DFT results

With DFT-r2SCAN, we obtain for Ga21Rh4 in Cmce an energy above hull of 0.0 meV/atom, a cohesive energy of 3.56 eV/atom, a states at Fermi level of 0.23 per eV per atom, an unenhanced Sommerfeld coefficient of 13.2 mJ/(mol K²) and a density of 7.47 g/cm³.